DFT results

Task: estimate the PBEsol result for Co2CuAl (Fm-3m).
Answer: volume of the unit cell 176.7 Å³ and number of atoms in the cell 16

Task: estimate the PBEsol result for Cd2ZnS2Se (Imm2).
Answer: volume of the unit cell 286.7 Å³ and number of atoms in the cell 12

Q: What does r2SCAN+rVV10 give for Sc2Co2Zn (Immm)?
A: The volume of the unit cell is 152.7 Å³ and the number of formula units Z is 2.

Task: estimate the r2SCAN result for BeCdGe2As4 (I-4).
Answer: volume of the unit cell 358.9 Å³ and number of formula units Z 2

Q: What does optB86b-vdW give for MnGeO3 (Pbca)?
A: The volume of the unit cell is 980.0 Å³ and the number of formula units Z is 16.

Task: estimate the r2SCAN result for Ta2Ga (I4/mcm).
Answer: volume of the unit cell (Z = 4) 201.0 Å³ and volume per atom 16.75 Å³

Task: estimate the r2SCAN+rVV10 result for TiNbMnRu (P4mm).
Answer: volume of the unit cell 57.02 Å³ and number of formula units Z 1

Task: estimate the r2SCAN result for beta-YF3-type samarium trifluoride.
Answer: volume of the unit cell (16 atoms) 205.1 Å³

Q: What does r2SCAN give for Ti2Ni-type Hf2Co?
A: The volume of the unit cell (Z = 32) is 1712 Å³.

Q: What does PBEsol give for TiIrAl3 (P3m1)?
A: The volume of the unit cell (Z = 1) is 83.51 Å³ and the volume per atom is 16.70 Å³.

Task: estimate the PBEsol result for La3Ni2N6 (I4/mmm) (remark: not the ground state; doubtful).
Answer: volume of the unit cell (22 atoms) 299.4 Å³

Q: What does r2SCAN give for Ni3Ga2GeSi3 (Cm)?
A: The volume of the unit cell is 248.6 Å³ and the number of formula units Z is 2.

Q: What does r2SCAN+rVV10 give for Sc5Co4Ni (P4/mmm)?
A: The volume of the unit cell is 153.3 Å³ and the number of atoms in the cell is 10.

Q: What does vdW-DF3-opt2 give for SnGeO4 (Cmmm)?
A: The volume of the unit cell is 131.4 Å³, the number of formula units Z is 2 and the volume per atom is 10.95 Å³.

Task: estimate the revTPSS result for AuCd-type MoPt.
Answer: volume of the unit cell (Z = 2) 59.68 Å³

Q: What does r2SCAN give for Sr2CoO4 (I4/mmm)?
A: The volume of the unit cell is 178.6 Å³ and the number of formula units Z is 2.